First-principles data

According to hybrid DFT (HSE06), Ge3Si6C (Cm) has a cell volume of 374.9 Å³ and a number of formula units Z of 2.
At the DFT (PBEsol) level, BiNaTe2 (P4/mmm) shows a conventional cell volume of 123.6 Å³ and a number of atoms in the cell of 4.
According to PET-MAD-S 1.6 (machine-learned potential), Mo4Ta2B3C (Amm2) has a conventional cell volume (Z = 2) of 233.2 Å³.
According to DFT (r2SCAN), Gd2PbSe4 (I-42d) has a cell volume V of 711.2 Å³ and a number of formula units Z of 4.